DFT results

SnAuCu<sub>6</sub> [P-6m2] by GAM -> conventional cell volume 116.0 Å³, number of atoms in the cell 8
CdAu<sub>3</sub> [Fm-3m] by PET-OMat-S (machine-learned potential) -> unit cell volume 298.7 Å³, number of formula units Z 4